Simulation summary

formula	space group	theory	magnetic moment [μB/formula unit]
aluminium arsenite (AlAsO₃)	R-3	r²SCAN	0.00
Cu3Au-type InNi₃	-	LDA	0.59
YThN2	R-3m	r²SCAN	0.00
Zr₂PdNaF₁₁	C2/m	r²SCAN	0.00